Q: What does r2SCAN meta-GGA give for orthorhombic Gd3BiO7 [#63]?
A: The density of states effective mass for electrons is 0.69 m0, the CB effective density of states at 300 K is 1.4e+19 per cm³, the energy separation to the next conduction band of the same spin is 0.94 eV, the effective mass of holes is 2.1 m0, the hole DOS effective mass is 2.7 m0 and the valence-band effective DOS at 300 K is 1.1e+20 per cm³.

Q: What does r²SCAN+rVV10 give for cubic Ag3NbS4 [#215]?
A: The density of states effective mass for electrons is 3.1 m0, the CB effective density of states at 300 K is 1.3e+20 per cm³, the ΔE to next CB is 0.31 eV, the effective mass of holes is 0.83 m0, the hole DOS effective mass is 2.1 m0 and the valence-band effective DOS at 300 K is 7.9e+19 per cm³.